Computed values

With HSE06, we obtain for Cs$_{3}$InCr$_{2}$Cl$_{9}$ (P-3m1) a maximum absolute site-projected moment within Cr spheres of 3.57 μB.
With HSE06, we obtain for Li$_{4}$VCl$_{6}$F (R3m) a maximum absolute site-projected moment within V spheres of 1.76 μB.
With HSE06, we obtain for Cs$_{2}$MgMnCl$_{6}$ (Fm-3m) a maximum absolute site-projected moment within Mn spheres of 4.51 μB.
Calculations on Rb$_{3}$Ti$_{2}$Br$_{9}$ (Cmc2$_{1}$) with HSE06 yield a maximum absolute site-projected moment within Ti spheres of 0.84 μB.
Calculations on NiMn$_{3}$Cr$_{2}$(PO$_{4}$)$_{6}$ (P1) with HSE06 yield a maximum absolute site-projected moment within Mn spheres of 3.26 μB, a maximum absolute site-projected moment within Cr spheres of 2.51 μB and a maximum absolute site-projected moment within Ni spheres of 1.72 μB.
Calculations on La$_{4}$Cu$_{2}$ZnMoO$_{12}$ (C2/m) with HSE06 yield a maximum absolute site-projected moment within Cu spheres of 0.67 μB.
Calculations on 6H-Ba$_{3}$LuIr$_{2}$O$_{9}$ with HSE06 yield a maximum absolute site-projected moment within Ir spheres of 0.19 μB.
Calculations on HgFePuO$_{6}$ (P-31c) with HSE06 yield a maximum absolute site-projected moment within Fe spheres of 3.99 μB and a maximum absolute site-projected moment within Pu spheres of 1.37 μB.
With HSE06, we obtain for SnV2Cl6 (C2/m) a maximum absolute site-projected moment within V spheres of 2.50 μB.
Calculations on BaCu$_{2}$F$_{6}$ (P2$_{1}$/m) with HSE06 yield a maximum absolute site-projected moment within Cu spheres of 0.82 μB.
Calculations on Ca$_{2}$AcUO$_{6}$ (R3) with HSE06 yield a maximum absolute site-projected moment within U spheres of 0.89 μB.
With HSE06, we obtain for C$_{16}$H$_{34}$Cu$_{2}$N$_{8}$O$_{2}$PtS$_{4}$ (P-1) a maximum absolute site-projected moment within Cu spheres of 0.71 μB.